Computed values

| crystal | space group | functional | remark | result |
|---|---|---|---|---|
| CaTi2Pt3 | P4/mmm | PBEsol | - | cell volume V (6 atoms) 104.0 Å³ |
| K3Ni2TaO6 | C2/m | r2SCAN+U | - | cell volume V (Z = 2) 305.8 Å³ |
| Sc4Si3GeO14 | Pm, #6 | PBEsol | - | cell volume V 249.4 Å³; number of formula units Z 1 |
| SbAs3Se6 | P2_1, #4 | r²SCAN | - | cell volume V 595.8 Å³; number of atoms in the cell 20; volume per atom 29.79 Å³ |
| OsTl2 | Fddd, #70 | PET-OMAD-S (machine-learned potential) | doubtful | cell volume V (24 atoms) 562.8 Å³; volume per atom 23.45 Å³ |
| YC | F-43m, #216 | r2SCAN+SOC | - | cell volume V (Z = 4) 161.8 Å³; volume per atom 20.22 Å³ |
| YHf2N3 | P-3m1, #164 | PBEsol | - | cell volume V 73.17 Å³; number of formula units Z 1; volume per atom 12.19 Å³ |
| Mo6GeSi2 | P-62m, #189 | TM | - | cell volume V (Z = 1) 132.6 Å³ |
| BeCd2Te3 | Cc, #9 | r²SCAN | - | cell volume V (Z = 4) 729.1 Å³; volume per atom 30.38 Å³ |
| MnPdPt2O6 | Cmmm | r2SCAN+rVV10 | not the ground state | cell volume V 224.8 Å³; number of atoms in the cell 20; volume per atom 11.24 Å³ |
| Ba2CdSe2F2 | P-4m2, #115 | HSE06 | - | cell volume V (7 atoms) 176.2 Å³ |
| 3R-MoSSe | R3m, #160 | r2SCAN+D3(BJ) | - | cell volume V (hexagonal axes) 171.7 Å³; number of formula units Z 3 |
| La2CuGa | Pmm2, #25 | r²SCAN | - | cell volume V 98.59 Å³; number of formula units Z 1 |
| Zn | R-3m, #166 | LDA | - | cell volume V (hexagonal axes, 3 atoms) 41.19 Å³ |
| UNi2B2 | Pmma | r²SCAN | - | cell volume V 114.4 Å³; number of atoms in the cell 10 |
| thio-LISICON Li4GeS4 | - | revPBE | - | cell volume V 711.4 Å³; number of atoms in the cell 36 |
| CaY2Cu9 | R-3m | r²SCAN | - | cell volume V (hexagonal axes) 563.8 Å³; number of atoms in the cell 36 |
| AcRuSi | P4/nmm, #129 | r²SCAN | - | cell volume V 143.0 Å³; number of atoms in the cell 6; volume per atom 23.83 Å³ |
| Co4MnS8 | C2/m, #12 | r²SCAN | - | cell volume V (Z = 2) 405.3 Å³ |
| MnFePtNi9 | P4mm | SevenNet-0 (machine-learned potential) | - | cell volume V (Z = 1) 136.9 Å³; volume per atom 11.41 Å³ |
| Pb2SeTe | I-42d, #122 | r²SCAN | - | cell volume V 703.1 Å³; number of formula units Z 4 |
| GdIrSn | P-62m, #189 | r2SCAN+rVV10 | - | cell volume V 190.6 Å³; number of atoms in the cell 9; volume per atom 21.18 Å³ |
| LiSrPuCl6 | P-31c | r2SCAN+rVV10 | - | cell volume V 493.6 Å³; number of atoms in the cell 18 |
| A15 Mo3Ga | Pm-3n, #223 | BLYP | - | cell volume V (8 atoms) 127.9 Å³ |
| In | Cmce | r²SCAN | - | cell volume V 231.4 Å³; number of atoms in the cell 8 |
| KLaMgS3 | Pnma, #62 | r2SCAN+rVV10 | - | cell volume V (24 atoms) 600.7 Å³ |
| HfTiN2O | I4mm, #107 | r²SCAN | - | cell volume V 156.5 Å³; number of formula units Z 2 |
| Ta4NbAu | Amm2, #38 | HSE06 | - | cell volume V 212.5 Å³; number of atoms in the cell 12; volume per atom 17.71 Å³ |
| ZrCuSi | Pnma | PET-OMat-S (machine-learned potential) | - | cell volume V 186.6 Å³; number of atoms in the cell 12 |
| InSc2Al4N7 | R3m | r²SCAN | - | cell volume V (hexagonal axes, Z = 3) 515.4 Å³ |
| Ag2Ti4O9 | P-1 | PBEsol | - | cell volume V (30 atoms) 375.6 Å³ |
| SnBrI | P3m1, #156 | LDA | - | cell volume V (Z = 1) 103.0 Å³ |